First-principles data

α-boron suboxide, hole carriers
functional: HSE06+SOC
Seebeck coefficient S at T = 900 K and doping concentration 1e+18 cm⁻³: 690 μV K⁻¹
Seebeck coefficient S at T = 900 K and doping concentration 1e+19 cm⁻³: 492 μV K⁻¹
Seebeck coefficient S at T = 900 K and doping concentration 1e+20 cm⁻³: 300 μV K⁻¹
Seebeck coefficient S at T = 900 K and doping concentration 1e+21 cm⁻³: 143 μV K⁻¹

praseodymium oxyiodide (P4/nmm, tetragonal), conduction electrons
functional: HSE06
Seebeck coefficient S at T = 900 K and doping concentration 1e+18 cm⁻³: -787 μV K⁻¹
Seebeck coefficient S at T = 900 K and doping concentration 1e+19 cm⁻³: -588 μV K⁻¹
Seebeck coefficient S at T = 900 K and doping concentration 1e+20 cm⁻³: -390 μV K⁻¹
Seebeck coefficient S at T = 900 K and doping concentration 1e+21 cm⁻³: -193 μV K⁻¹

zinc telluride (Cmcm, orthorhombic), conduction electrons
functional: r²SCAN+SOC
remark: The undoped crystal's own electrons and holes change the coefficient by 10 μV/K or more up to 10²¹ per cm³ at 300 K, up to 10²¹ at 600 K and up to 10²¹ at 900 K, and the second set's often at heavier doping and lower temperature too. Those values, of which some even have their sign reversed, hang on the overlap, and on giving electrons and holes the same relaxation time. r2SCAN can close a real gap
Seebeck coefficient S at T = 900 K and doping concentration 1e+18 cm⁻³: 20 μV K⁻¹
Seebeck coefficient S at T = 900 K and doping concentration 1e+19 cm⁻³: 20 μV K⁻¹
Seebeck coefficient S at T = 900 K and doping concentration 1e+20 cm⁻³: 20 μV K⁻¹
Seebeck coefficient S at T = 900 K and doping concentration 1e+21 cm⁻³: 17 μV K⁻¹

BaSrMgWO6 (F-43m, cubic), hole carriers
functional: r²SCAN+SOC
Seebeck coefficient S at T = 900 K and doping concentration 1e+18 cm⁻³: 851 μV K⁻¹
Seebeck coefficient S at T = 900 K and doping concentration 1e+19 cm⁻³: 653 μV K⁻¹
Seebeck coefficient S at T = 900 K and doping concentration 1e+20 cm⁻³: 455 μV K⁻¹
Seebeck coefficient S at T = 900 K and doping concentration 1e+21 cm⁻³: 256 μV K⁻¹

marcasite-type ruthenium diphosphide (Pnnm, orthorhombic), conduction electrons
functional: HSE06+SOC
Seebeck coefficient S at T = 900 K and doping concentration 1e+18 cm⁻³: -564 μV K⁻¹
Seebeck coefficient S at T = 900 K and doping concentration 1e+19 cm⁻³: -454 μV K⁻¹
Seebeck coefficient S at T = 900 K and doping concentration 1e+20 cm⁻³: -262 μV K⁻¹
Seebeck coefficient S at T = 900 K and doping concentration 1e+21 cm⁻³: -106 μV K⁻¹

Zn4OS3 (P-43m, cubic), conduction electrons
functional: HSE06+SOC
Seebeck coefficient S at T = 900 K and doping concentration 1e+18 cm⁻³: -447 μV K⁻¹
Seebeck coefficient S at T = 900 K and doping concentration 1e+19 cm⁻³: -254 μV K⁻¹
Seebeck coefficient S at T = 900 K and doping concentration 1e+20 cm⁻³: -99 μV K⁻¹

Cd2OS (I-42d, tetragonal), conduction electrons
functional: r²SCAN+SOC
remark: The undoped crystal's own electrons and holes change the coefficient by 10 μV/K or more up to 10¹⁸ per cm³ at 900 K, and the second set's often at heavier doping and lower temperature too. Those values hang on the gap, and on giving electrons and holes the same relaxation time. r2SCAN usually makes a gap too narrow. HSE06 gives these bands a gap of 1.33 eV
Seebeck coefficient S at T = 900 K and doping concentration 1e+18 cm⁻³: -314 μV K⁻¹
Seebeck coefficient S at T = 900 K and doping concentration 1e+19 cm⁻³: -190 μV K⁻¹
Seebeck coefficient S at T = 900 K and doping concentration 1e+20 cm⁻³: -71 μV K⁻¹

ordered Sn0.25Ge0.25Si0.5 (I-42d, tetragonal), conduction electrons
functional: r²SCAN+SOC
remark: The undoped crystal's own electrons and holes change the coefficient by 10 μV/K or more up to 10¹⁹ per cm³ at 900 K, and the second set's often at heavier doping and lower temperature too. Those values hang on the gap, and on giving electrons and holes the same relaxation time. r2SCAN usually makes a gap too narrow. HSE06 gives these bands a gap of 0.97 eV
Seebeck coefficient S at T = 900 K and doping concentration 1e+18 cm⁻³: -278 μV K⁻¹
Seebeck coefficient S at T = 900 K and doping concentration 1e+19 cm⁻³: -460 μV K⁻¹
Seebeck coefficient S at T = 900 K and doping concentration 1e+20 cm⁻³: -286 μV K⁻¹
Seebeck coefficient S at T = 900 K and doping concentration 1e+21 cm⁻³: -135 μV K⁻¹

Zn2InTaN4 (Pmn21, orthorhombic), hole carriers
functional: HSE06+SOC
Seebeck coefficient S at T = 900 K and doping concentration 1e+18 cm⁻³: 728 μV K⁻¹
Seebeck coefficient S at T = 900 K and doping concentration 1e+19 cm⁻³: 530 μV K⁻¹
Seebeck coefficient S at T = 900 K and doping concentration 1e+20 cm⁻³: 336 μV K⁻¹
Seebeck coefficient S at T = 900 K and doping concentration 1e+21 cm⁻³: 167 μV K⁻¹

ordered Hg0.5Cd0.5Te (Pmn21, orthorhombic), hole carriers
functional: HSE06+SOC
Seebeck coefficient S at T = 900 K and doping concentration 1e+18 cm⁻³: -45 μV K⁻¹
Seebeck coefficient S at T = 900 K and doping concentration 1e+19 cm⁻³: 373 μV K⁻¹
Seebeck coefficient S at T = 900 K and doping concentration 1e+20 cm⁻³: 216 μV K⁻¹
Seebeck coefficient S at T = 900 K and doping concentration 1e+21 cm⁻³: 72 μV K⁻¹

Al2Ge2O7 (C2/c), holes
functional: r²SCAN+SOC
remark: The holes are so heavy that they may hop rather than move in bands, which the calculation assumes
Seebeck coefficient S at T = 900 K and doping concentration 1e+18 cm⁻³: 846 μV K⁻¹
Seebeck coefficient S at T = 900 K and doping concentration 1e+19 cm⁻³: 648 μV K⁻¹
Seebeck coefficient S at T = 900 K and doping concentration 1e+20 cm⁻³: 449 μV K⁻¹
Seebeck coefficient S at T = 900 K and doping concentration 1e+21 cm⁻³: 253 μV K⁻¹

wadsleyite (magnesium orthosilicate), conduction electrons
functional: r²SCAN+SOC
Seebeck coefficient S at T = 900 K and doping concentration 1e+18 cm⁻³: -521 μV K⁻¹
Seebeck coefficient S at T = 900 K and doping concentration 1e+19 cm⁻³: -325 μV K⁻¹
Seebeck coefficient S at T = 900 K and doping concentration 1e+20 cm⁻³: -145 μV K⁻¹

AgAu3S2 (R-3m, rhombohedral), hole carriers
functional: r²SCAN+SOC
Seebeck coefficient S at T = 900 K and doping concentration 1e+18 cm⁻³: 783 μV K⁻¹
Seebeck coefficient S at T = 900 K and doping concentration 1e+19 cm⁻³: 585 μV K⁻¹
Seebeck coefficient S at T = 900 K and doping concentration 1e+20 cm⁻³: 392 μV K⁻¹
Seebeck coefficient S at T = 900 K and doping concentration 1e+21 cm⁻³: 219 μV K⁻¹

SrCaO2 (R-3m), electrons
functional: r²SCAN+SOC
Seebeck coefficient S at T = 900 K and doping concentration 1e+18 cm⁻³: -666 μV K⁻¹
Seebeck coefficient S at T = 900 K and doping concentration 1e+19 cm⁻³: -468 μV K⁻¹
Seebeck coefficient S at T = 900 K and doping concentration 1e+20 cm⁻³: -274 μV K⁻¹
Seebeck coefficient S at T = 900 K and doping concentration 1e+21 cm⁻³: -106 μV K⁻¹

WC-type NbN (P-6m2), electrons
functional: r²SCAN+SOC
remark: The undoped crystal's own electrons and holes change the coefficient by 10 μV/K or more up to 10²¹ per cm³ at 300 K, up to 10²¹ at 600 K and up to 10²¹ at 900 K, and the second set's often at heavier doping and lower temperature too. Those values, of which some even have their sign reversed, hang on the overlap, and on giving electrons and holes the same relaxation time. r2SCAN can close a real gap. HSE06 gives these bands no gap
Seebeck coefficient S at T = 900 K and doping concentration 1e+18 cm⁻³: 61 μV K⁻¹
Seebeck coefficient S at T = 900 K and doping concentration 1e+19 cm⁻³: 60 μV K⁻¹
Seebeck coefficient S at T = 900 K and doping concentration 1e+20 cm⁻³: 54 μV K⁻¹
Seebeck coefficient S at T = 900 K and doping concentration 1e+21 cm⁻³: -26 μV K⁻¹

Re2SbO6 (C2/c), electrons
functional: HSE06+SOC
Seebeck coefficient S at T = 900 K and doping concentration 1e+18 cm⁻³: -5 μV K⁻¹
Seebeck coefficient S at T = 900 K and doping concentration 1e+19 cm⁻³: -5 μV K⁻¹
Seebeck coefficient S at T = 900 K and doping concentration 1e+20 cm⁻³: -5 μV K⁻¹
Seebeck coefficient S at T = 900 K and doping concentration 1e+21 cm⁻³: 2 μV K⁻¹